Simulation summary

- Mg<sub>4</sub>NiGa<sub>3</sub> in Pmm2: r2SCAN width of hyperbolic range 0.00 eV, mean interband ε2 from 800 to 2500 nm 41
- Cu4Au3Zn in Immm: r2SCAN interband ε2 (3 eV) 7.5, interband ε2 (5 eV) 4.8
- Zn<sub>2</sub>CrF<sub>6</sub> in P2<sub>1</sub>/c: r2SCAN+U mean spins with what they induce (Cr) 4 μB
- Pb4AtI7 in Cm: HSE12 electron effective mass 0.32 m_e
- NaNi(SO<sub>4</sub>)F in C2/c: r2SCAN+U magnetic moment 0.0 μB/atom
- wurtzite AlP in P63mc: SOGGA11-X calculated band gap 4.4 eV [experiment: AlP (F-43m): band gap = 2.45 eV (300 K)]
- marcasite-type ruthenium diarsenide in Pnnm: r2SCAN thermal pressure at 300 K (a) 3.6 MPa/K, thermal pressure at 300 K (b) 3.6 MPa/K, thermal pressure at 300 K (c) 2.6 MPa/K
- C<sub>10</sub>H<sub>10</sub>Cl<sub>2</sub>HgN<sub>6</sub>O<sub>2</sub> in P-1: rVV10 (remark: without LO-TO splitting) highest zone-center phonon 3431 cm-1
- Ba<sub>3</sub>Te<sub>2</sub>Se in P-3m1, hole carriers: HSE06 + spin-orbit coupling Seebeck coefficient at 600 K (doping 1e+18 per cm³) 561 μV/K, Seebeck coefficient at 600 K (doping 1e+19 per cm³) 366 μV/K, Seebeck coefficient at 600 K (doping 1e+20 per cm³) 190 μV/K, Seebeck coefficient at 600 K (doping 1e+21 per cm³) 76 μV/K
- AgHg<sub>2</sub>GaS<sub>4</sub> in I-42m, +2% equibiaxial strain in (001): HSE06 (remark: without LO-TO splitting) highest zone-center phonon 334 cm-1
- Ba<sub>2</sub>RhIrO<sub>6</sub> in C2/m: r2SCAN energy above hull 3 meV/atom, cohesive energy 5.22 eV/atom, density 7.98 g/cm³, formation energy with spin-orbit coupling -1.861 eV/atom
- SrNi<sub>9</sub>P<sub>5</sub> in P6<sub>3</sub>/mmc, P 2p core level, reference: CoP, in space group 62: r2SCAN binding energy from the Fermi level 129.09 eV, binding energy shift -0.41 eV, initial state part of the shift -0.49 eV, screening part of the shift 0.08 eV
- Sr<sub>2</sub>Pt<sub>4</sub>Ga<sub>3</sub>As in P-4m2: r2SCAN permittivity at 633 nm (ε1) -11, permittivity at 633 nm (ε2) 15
- Ta<sub>2</sub>Mo in Cmcm: r2SCAN calculated band gap with spin-orbit coupling 0.00 eV
- a-Nb<sub>2</sub>O<sub>5</sub>-Ta<sub>2</sub>O<sub>5</sub>-ZnO-TeO<sub>2</sub> (molar ratio 54.5:10.7:13.2:21.5): r2SCAN with HSE06's shift (remark: a learned potential made the glass) calculated Tauc gap 4.152 eV, refractive index at 633 nm 2.132
- Rb<sub>2</sub>BiMoO<sub>4</sub>(PO<sub>4</sub>) in Ibca: r2SCAN shifted to the HSE06 gap refractive index at long wavelengths 1.82, electronic permittivity 3.30, refractive index at 589 nm 1.85, birefringence at long wavelengths 0.029, birefringence at 589 nm 0.029, Abbe number 31
- Sr<sub>2</sub>Ga<sub>3</sub>Al<sub>4</sub>Sn in P-4m2: r2SCAN field gradient Vzz (Sr) 1.64 ×10²¹ V/m², field gradient's asymmetry (Sr) 0.37, quadrupole coupling size (Sr) 12.1 MHz, highest NQR line (Sr) 1.99 MHz, field gradient Vzz (Sn) -12.3 ×10²¹ V/m², field gradient's asymmetry (Sn) 0.00
- MgRuO<sub>4</sub>F in C2/m: r2SCAN lowest optical phonon at the zone centre (negative if imaginary) -65.57 cm⁻¹
- Ti<sub>4</sub>Cu<sub>2</sub>O in Fd-3m, V<sub>Cu</sub> (q = 0), under copper-rich conditions: r2SCAN unrelaxed formation energy 1.85 eV, change of net moment 0.2 μB
- Hf<sub>4</sub>C<sub>2</sub>O in C2/m: r2SCAN electrons per atom (filled shells, Hf 5d) 2.8, band centre from the Fermi level (filled shells, Hf 5d) -3.16 eV, electrons per atom (filled shells, C 2p) 3.3, band centre from the Fermi level (filled shells, C 2p) -3.75 eV, electrons per atom (filled shells, O 2p) 4.8, band centre from the Fermi level (filled shells, O 2p) -6.98 eV
- amorphous Hf48Al25La16Ti11 oxide: r2SCAN+rVV10 (remark: a learned potential made the glass) Cahill-Pohl minimum thermal conductivity at 300 K 0.94 W/(m K), Cahill-Pohl minimum thermal conductivity at high temperature 1.1 W/(m K), longitudinal speed of sound 5.05 km/s, transverse speed of sound 2.65 km/s
- GeSb4SiO7(BO3)2 in P1: HSE06 static dielectric constant 4
- Cr<sub>2</sub>AsN in Pmmn: r2SCAN magnetic moment 0.0 μB/atom
- palladium(II) selenide (PdSe) in R3m: r2SCAN mean Bader basin volume (Pd) 16.8 Å³, mean Bader basin volume (Se) 21.7 Å³
- YAu<sub>2</sub> in I4/mmm: r2SCAN states at the Fermi level per eV per atom of its element (Y 4d) 0.54, states at the Fermi level per eV per atom of its element (Au 5d) 0.031
- Na2PbRhF8 in P2/m: r2SCAN magnetic moment 0.1 μB/atom
- Au2GaS3 in Cc: r2SCAN volume 22 Å³/atom
- TaW2S4Se2 in Cm: HISS calculated band gap 0.0 eV
- GeSi<sub>2</sub>O<sub>6</sub> in C2/c, hole carriers: r2SCAN + spin-orbit coupling Seebeck coefficient at 900 K (doping 1e+18 per cm³) 803 μV/K, Seebeck coefficient at 900 K (doping 1e+19 per cm³) 605 μV/K, Seebeck coefficient at 900 K (doping 1e+20 per cm³) 407 μV/K, Seebeck coefficient at 900 K (doping 1e+21 per cm³) 215 μV/K
- TiZr<sub>3</sub>SSe<sub>7</sub> in P3m1: HSE06+D3(BJ) calculated band gap 0.4 eV
- Ge<sub>3</sub>Se<sub>4</sub> in C2/m: r2SCAN+rVV10 bulk modulus 56 GPa
- CsCaMnBr<sub>5</sub> in C2/c: r2SCAN + spin-orbit coupling magnetic anisotropy constant 0.022 MJ/m³, magnetic anisotropy energy 0.040 meV per magnetic atom